r²SCAN gives LaTaO4 (Pmn21) a cell volume V (Z = 2) of 291.9 Å³.

GGA-PBEsol predicts that triclinic K2H4FeS2O10 (No. 2) has a cell volume V (Z = 1) of 221.4 Å³.

PET-OMat-S (machine-learned potential) predicts that LuN (Fm-3m) has a cell volume V of 107.4 Å³, a number of atoms in the cell of 8 and a volume per atom of 13.43 Å³.

HSE predicts that Na2ThF6 (P321) has a cell volume V (Z = 1) of 120.4 Å³ and a volume per atom of 13.38 Å³.

r²SCAN predicts that L12 TaIr3 has a cell volume V of 59.24 Å³ and a number of formula units Z of 1.

r2SCAN+rVV10 gives monoclinic C16H14NPS2 (No. 7) a cell volume V (Z = 2) of 733.7 Å³.

r²SCAN predicts that monoclinic Ca2Ti2SnO8 (No. 12) has a cell volume V (26 atoms) of 335.1 Å³.

r2SCAN+U+rVV10 predicts that CuTcO4 (P-3) has a cell volume V (12 atoms) of 200.6 Å³.

OFR2 gives Al4Sn2TeS (I-4) a cell volume V of 433.1 Å³ and a number of formula units Z of 2.

GGA-PBE gives VAl2 (P6/mmm) a cell volume V of 44.56 Å³ and a number of formula units Z of 1.

r2SCAN+rVV10 predicts that orthorhombic CsMnHfAsS2 (No. 63) has a cell volume V (24 atoms) of 610.8 Å³.

GGA-PBEsol gives rock-salt rubidium chloride a cell volume V of 280.6 Å³, a number of formula units Z of 4 and a volume per atom of 35.07 Å³.

r²SCAN gives rhombohedral HfZr4C5 (No. 166) a cell volume V (hexagonal axes) of 388.8 Å³ and a number of formula units Z of 3.

r²SCAN predicts that triclinic Sc17Mo3ReO36 (No. 1) has a cell volume V of 640.7 Å³ and a number of formula units Z of 1.

WC gives tetragonal PbB2Te4 (No. 97) a cell volume V of 374.5 Å³ and a number of formula units Z of 2.

r2SCAN+U gives orthorhombic InAl2TiO6 (No. 60) a cell volume V (Z = 4) of 417.6 Å³ and a volume per atom of 10.44 Å³.